Simulation summary

r2SCAN gives TaYB4 (#191) a net magnetic moment of 0.0 μB/atom.
MACE-MPA-0+D3(BJ) (machine-learned potential) gives solid hydrogen peroxide (HO) (P41212) a lowest optical phonon at the zone centre (negative if imaginary) of 57.07 cm⁻¹.
r2SCAN gives the Ru19La5P12 (10-10) surface (#189) (terminated by a half-occupied layer of Ru over P and, on the other side, terminated by a half-occupied layer of Ru over LaRu3P2) a mean surface energy of 1.84 J/m² and a mean tensile surface stress averaged over directions of 1.5 N/m.
HSE06 gives a Se dopant on a N site (Se_N) in Si2N2O glass (remark: this method missed its lab check in oxides; a learned potential made the glass; only 2 of 6 sites gave a value) a standard deviation over sites of the vertical level above valence band (charge +1 to 0) of 0.62 eV.
r2SCAN predicts that InAg4Sr (#216) has a mean Bader charge (Sr) of 1.35 e, a mean Bader charge (Ag) of -0.31 e and a mean Bader charge (In) of -0.10 e.
OFR2 predicts that BaSr2Zn (P4mm) (remark: doubtful) has a mean Fermi velocity of 2.753 10⁵ m/s.
r2SCAN predicts that PtCrGeO6 (P42nm) has a hole mass (in the ab plane) of 1.4 m_e and a hole mass (along c) of 1.6 m_e.
r2SCAN predicts that PdGeSe (#29) has an interband ε2 (0.5 eV) of 2.6, an interband ε2 (0.75 eV) of 9.6, an interband ε2 (1 eV) of 19, an interband ε2 (1.25 eV) of 19, an interband ε2 (1.5 eV) of 21 and an interband ε2 (2 eV) of 32.